Within r²SCAN+rVV10, rock salt VC [Fm-3m] is found to have a unit cell volume of 70.88 Å³ and a number of formula units Z of 4.